First-principles data

| Compound | Symmetry | Theory | Result |
|---|---|---|---|
| orthorhombic KRbTeO4 | Ama2 | DFT-r2SCAN | volume of the conventional unit cell 584.1 Å³; number of atoms in the cell 28 |
| cubic Sn6LaNa | Fm-3m | DFT-r2SCAN | conventional cell volume 867.8 Å³; number of atoms in the cell 32; volume per atom 27.12 Å³ |
| rhombohedral Mg3S2Se | R3m | DFT (LDA) | unit cell volume (hexagonal axes) 414.9 Å³; number of formula units Z 3 |
| hexagonal SnAg | P6_3/mmc | DFT-PBEsol | unit cell volume 89.92 Å³; number of atoms in the cell 4 |
| Sc3NiZn2 | P4/mmm | DFT (LDA) | volume of the conventional unit cell (6 atoms) 98.35 Å³ |
| trigonal TaSi5C4Ge2 | P3m1 | GFN1-xTB (tight binding) | unit cell volume (12 atoms) 174.7 Å³; volume per atom 14.56 Å³ |
| monoclinic Pt8Hf | C2/m | DFT-r2SCAN | unit-cell volume (18 atoms) 281.8 Å³ |
| cubic Pd2RbCsF6 | Fm-3m | DFT-r2SCAN | unit cell volume 652.0 Å³; number of formula units Z 4; volume per atom 16.30 Å³ |